| formula | space group | method | result |
|---|---|---|---|
| RbNdGeS4 | P21/m | r²SCAN+rVV10 | cell volume V (Z = 2) 371.6 Å³ |
| rhombohedral InGeTe3 | R-3 | DFT-PBEsol | unit cell volume (hexagonal axes, 30 atoms) 927.6 Å³ |
| trigonal Bi2SbSe3 | P3m1 | DFT (LDA) | unit-cell volume (12 atoms) 331.5 Å³ |
| CuZnGaSe3 | Cm | DFT-HSE06 | cell volume 270.5 Å³; number of atoms in the cell 12 |